DFT results

MACE-MPA-0 (machine-learned potential) run on DyRbSe2 [R-3m] finished: cell volume V (hexagonal axes) = 376.5 Å³, number of atoms in the cell = 12
DFT-PBE run on paratellurite (tellurium dioxide) finished: cell volume V = 188.9 Å³, number of formula units Z = 4
r2SCAN+U run on CsInNpCl6 [P312] finished: cell volume V (Z = 1) = 362.2 Å³, volume per atom = 40.25 Å³
DFT-r2SCAN run on NaLi3Pb2 [Pnma] finished: cell volume V (24 atoms) = 553.2 Å³
MACE-MPA-0 (machine-learned potential) run on LaCuS2 [Pmma] finished: cell volume V = 200.7 Å³, number of formula units Z = 2
PET-MAD-S 1.6 (machine-learned potential) run on AlBP2 [P-4m2] finished: cell volume V (Z = 1) = 63.10 Å³
r2SCAN+rVV10 run on 3R-molybdenum disulphide finished: cell volume V (hexagonal axes) = 162.1 Å³, number of formula units Z = 3
rVV10 run on Ga4Br3Cl [Cm] finished: cell volume V = 467.2 Å³, number of formula units Z = 2
DFT-r2SCAN run on Ca3EuN2I2 [P3m1] finished: cell volume V (8 atoms) = 186.3 Å³
DFT-r2SCAN run on SrZnSb2 [Pnma] finished: cell volume V (16 atoms) = 451.0 Å³
DFT-r2SCAN run on platinum ditelluride (PtTe2) [Pnnm] finished: cell volume V = 156.3 Å³, number of formula units Z = 2
GFN1-xTB (tight binding) run on titanium dioxide (anatase) finished: cell volume V (Z = 4) = 122.1 Å³
PET-OMat-S (machine-learned potential) run on Sr2ZnP2 [Ibam] finished: cell volume V (20 atoms) = 507.4 Å³
TM run on LuZr4 [I4/m] finished: cell volume V (10 atoms) = 236.1 Å³, volume per atom = 23.61 Å³
DFT-r2SCAN run on MgZn3Ti4O12 [R3] finished: cell volume V (hexagonal axes) = 614.4 Å³, number of formula units Z = 3
DFT-PBE run on PdPb5Bi4 [I4/m] finished: cell volume V (Z = 4) = 1263 Å³
r2SCAN+rVV10 run on Co2IBr5 [P4_12_12] finished: cell volume V (32 atoms) = 1019 Å³
DFT-PBE run on Sn3Pb3Si2 [P3m1] finished: cell volume V = 277.0 Å³, number of atoms in the cell = 8, volume per atom = 34.62 Å³
r2SCAN+SOC run on Hf3TiAl2C2 [P3m1] finished: cell volume V = 127.0 Å³, number of atoms in the cell = 8
DFT-r2SCAN run on Ba2AuCu [Amm2] finished: cell volume V = 265.7 Å³, number of atoms in the cell = 8
HSE06+D3 run on InSb3S6 [R3m] finished: cell volume V (hexagonal axes, 30 atoms) = 679.2 Å³, volume per atom = 22.64 Å³
DFT-r2SCAN run on YIrGe2 [Cmcm] finished: cell volume V = 309.6 Å³, number of atoms in the cell = 16, volume per atom = 19.35 Å³
PET-OMat-S (machine-learned potential) run on TiTaC2 [Fd-3m] finished: cell volume V (64 atoms) = 687.7 Å³
DFT-PBEsol run on TaAu3 [Pmmn] finished: cell volume V = 135.2 Å³, number of atoms in the cell = 8
DFT-PBEsol run on AuSnSb [P2_13] finished: cell volume V (12 atoms) = 292.2 Å³, volume per atom = 24.35 Å³
PET-OMat-S (machine-learned potential) run on AlPd3 [Pm-3m] finished: cell volume V (Z = 1) = 59.47 Å³
DFT-PBEsol run on Pt4B [R-3m] finished: cell volume V (hexagonal axes) = 416.5 Å³, number of formula units Z = 6
DFT-PBE run on marcasite-type RuP2 [Pnnm] finished: cell volume V = 88.26 Å³, number of atoms in the cell = 6
r2SCAN+rVV10 run on CaTb2Te4 [P2/m] finished: cell volume V = 239.8 Å³, number of formula units Z = 1
MACE-MPA-0 (machine-learned potential) run on lead metaniobate (PbNb2O6) [C2/m] finished: cell volume V = 280.1 Å³, number of formula units Z = 2
DFT-PBE run on Zr3Ta3Sn4 [Amm2] finished: cell volume V = 423.8 Å³, number of formula units Z = 2, volume per atom = 21.19 Å³
DFT (LDA) run on TiWO5 [I4mm] finished: cell volume V (14 atoms) = 239.2 Å³